Calculated properties

Ag5(SeO4)F2 [Amm2] | DFT-r2SCAN | E_hull: 125 meV atom⁻¹ | cohesive energy: 3.10 eV atom⁻¹ | DOS(E_F): 0.07 per eV per atom | γ_band: 2.2 mJ/(mol K²) | crystallographic density D_x: 6.37 g cm⁻³
Y8Mg2In [C2/m] | DFT-r2SCAN | E_hull: 36 meV atom⁻¹ | cohesive energy: 3.67 eV atom⁻¹ | DOS(E_F): 0.84 per eV per atom | γ_band: 21.9 mJ/(mol K²) | crystallographic density D_x: 4.43 g cm⁻³
Ba2Ca2Ga3 [C2/m] | DFT-r2SCAN | E_hull: 103 meV atom⁻¹ | cohesive energy: 2.75 eV atom⁻¹ | DOS(E_F): 0.68 per eV per atom | γ_band: 11.13 mJ/(mol K²) | crystallographic density D_x: 3.94 g cm⁻³
Pd3S [I-4] | DFT-r2SCAN | E_hull: 103 meV atom⁻¹ | cohesive energy: 3.98 eV atom⁻¹ | DOS(E_F): 0.30 per eV per atom | γ_band: 2.80 mJ/(mol K²) | crystallographic density D_x: 9.75 g cm⁻³ [lab value: Pd3S (Ama2): density = 9.57 g/cm³ (single crystal, calculated from measured cell, X-ray)]
Sr2Mg3Bi4 [Cmce] | r2SCAN+rVV10 | E_hull: 63 meV atom⁻¹ | cohesive energy: 2.85 eV atom⁻¹ | DOS(E_F): 0.26 per eV per atom | γ_band: 5.49 mJ/(mol K²) | crystallographic density D_x: 6.81 g cm⁻³ | formation energy with SOC: -0.670 eV atom⁻¹
BaTiAs2 [Cmcm] | r2SCAN+rVV10 | E_hull: 63 meV atom⁻¹ | cohesive energy: 4.47 eV atom⁻¹ | DOS(E_F): 0.02 per eV per atom | γ_band: 0.20 mJ/(mol K²) | crystallographic density D_x: 5.34 g cm⁻³
MgVNi2 [P4/mmm] | DFT-r2SCAN | E_hull: 72 meV atom⁻¹ | cohesive energy: 4.04 eV atom⁻¹ | DOS(E_F): 0.63 per eV per atom | γ_band: 5.96 mJ/(mol K²) | crystallographic density D_x: 6.01 g cm⁻³
La6Ru2Zn [C2/m] | DFT-r2SCAN | E_hull: 87 meV atom⁻¹ | cohesive energy: 4.40 eV atom⁻¹ | DOS(E_F): 0.89 per eV per atom | γ_band: 18.81 mJ/(mol K²) | crystallographic density D_x: 6.91 g cm⁻³